DFT results

According to r2SCAN meta-GGA, KCuF6 (C2/m) has a volume of the unit cell of 226.2 Å³ and a number of formula units Z of 2. At the GGA-PBEsol level, Cs2AgSbCl6 double perovskite (Fm-3m) shows a cell volume of 1180 Å³, a number of atoms in the cell of 40 and a volume per atom of 29.49 Å³. At the GGA-PBEsol level, Cr6CoNi (#187) shows a volume of the unit cell (8 atoms) of 88.22 Å³ and a volume per atom of 11.03 Å³. According to GGA-PBEsol, Re3Sn (#223) has a unit-cell volume of 126.7 Å³, a number of formula units Z of 2 and a volume per atom of 15.84 Å³. At the GGA-PBEsol level, Sr2IrGa2 (#12) shows a unit cell volume of 499.8 Å³, a number of formula units Z of 4 and a volume per atom of 24.99 Å³. At the r2SCAN meta-GGA level, Rb2Cu2HfS4 (C222) shows a volume of the conventional unit cell (18 atoms) of 436.4 Å³. According to PET-OMat-S (machine-learned potential), Be8HfTa3 (#69) has a unit-cell volume (Z = 4) of 568.3 Å³. At the PET-OMat-S (machine-learned potential) level, Cu3Au-type Ni3Sn shows a conventional cell volume (Z = 1) of 51.61 Å³ and a volume per atom of 12.90 Å³. According to r2SCAN meta-GGA, CIPS (CuInP2S6) (Cc) has a volume of the unit cell of 882.4 Å³ and a number of atoms in the cell of 40. According to r2SCAN meta-GGA, SrAg2GaSn (#5) has a unit cell volume (10 atoms) of 235.4 Å³. According to PET-OMat-S (machine-learned potential), Mg3STe2 (C2/m) has a cell volume (24 atoms) of 568.5 Å³. At the r2SCAN meta-GGA level, In2BiSe (#166) shows a cell volume (hexagonal axes, Z = 3) of 334.2 Å³ and a volume per atom of 27.85 Å³. At the r2SCAN meta-GGA level, ScZrZn2 (#123) shows a unit-cell volume of 73.45 Å³ and a number of atoms in the cell of 4. According to EAM (force field), Zr2TiAu (#123) has a conventional cell volume (4 atoms) of 83.66 Å³. According to r2SCAN meta-GGA, CaSnTe2 (R-3m) has a volume of the unit cell (hexagonal axes) of 395.2 Å³ and a number of formula units Z of 3. At the rVV10 level, Li2HfI6 (#148) shows a cell volume (hexagonal axes, Z = 3) of 916.3 Å³ and a volume per atom of 33.94 Å³.